Task: estimate the hybrid DFT (HSE06) result for Rb2SrMnF6 in #225.
Answer: calculated bandgap 4.64 eV

Q: What does hybrid DFT (HSE06) give for yttrium sesquitelluride in #166?
A: The calculated bandgap is 1.51 eV.